First-principles data

Hg2STe in R3m, No. 160 | DFT-PBEsol | conventional cell volume (hexagonal axes) 359.3 Å³ | number of formula units Z 3
SbAl4PAs4 in R3m, No. 160 | MACE-MPA-0 (machine-learned potential) | conventional cell volume (hexagonal axes) 735.1 Å³ | number of formula units Z 3
PtSSe in P3m1, No. 156 | rev-vdW-DF2 | conventional cell volume 231.9 Å³ | number of formula units Z 4 | volume per atom 19.33 Å³
NbW3 in Immm | DFT (r2SCAN) | conventional cell volume 130.7 Å³ | number of atoms in the cell 8
Ti4VCN4 in R3m | GFN1-xTB (tight binding) | conventional cell volume (hexagonal axes) 265.9 Å³ | number of atoms in the cell 30
Au-Cu-Mg-Zn compound Au2Cu4MgZn in C222, No. 21 | hybrid DFT (HSE06) | conventional cell volume 229.7 Å³ | number of formula units Z 2 | volume per atom 14.36 Å³
B2 MgAg | r2SCAN+rVV10 | conventional cell volume 35.50 Å³ | number of atoms in the cell 2
silver tantalum oxide (AgTaO3) in Pmmm, No. 47 | DFT (r2SCAN) | conventional cell volume 80.10 Å³ | number of formula units Z 1